formula & case & functional & remark & result \\
\hline
Si substituting for Ge at the NiGe(010)/Ge(001) interface & incorporated dose: 1.55x10^14 at/cm2 & DFT (r2SCAN) & an idealized interface; this method failed its lab check & E(Ge site, bulk NiGe) − E(main interface site) 0.01 eV \\
SiO2/Si(110) abrupt interface with In substituted for Si & incorporated dose: 1.59x10^14 at/cm2 & hybrid DFT (HSE06) & energies inside the insulator are largely the cost of charging the slab; an idealized interface; this method failed its lab check & energy on the substitutional site in the interior of Si relative to the main interface site 0.21 eV; energy for Si-site substitution in the third atomic layer of Si with respect to the main interfacial site 0.00 eV; energy at the substitutional site in the second Si atomic layer relative to the main interface site 0.01 eV \\
N substituting for Si at the TiSi(101)/Si(001) interface & incorporated dose: 1.69x10^14 at/cm2 & DFT (r2SCAN) & another sort of site lies lower; a lone dopant may differ; an idealized interface; this method failed its lab check & E(Si site, 1st atomic layer of TiSi) − E(main interface site) 0.14 eV; site energy when replacing silicon in the second atomic layer of TiSi, with the main interface site taken as zero 0.00 eV; E(Si site, bulk TiSi) − E(main interface site) 0.42 eV; energy difference, bulk interstitial in TiSi minus principal interface site 0.13 eV \\
Sb substituting for Si at the ScSi(010)/Si(001) interface & incorporated dose: 1.69x10^14 at/cm2 & DFT (r2SCAN) & a lone dopant may differ; an idealized interface; this method failed its lab check & energy on the substitutional site in the interior of Si relative to the main interface site 1.07 eV; energy at the substitutional site in the seventh Si atomic layer relative to the main interface site 1.08 eV; energy for Si-site substitution in the third atomic layer of Si with respect to the main interfacial site 1.19 eV; energy of the substitutional solute in the first atomic layer on the Si side, relative to the primary interface site 0.00 eV; energy relative to the main interface site (Si site, third atomic layer of ScSi) 0.42 eV; E(Si site, bulk ScSi) − E(main interface site) 0.33 eV \\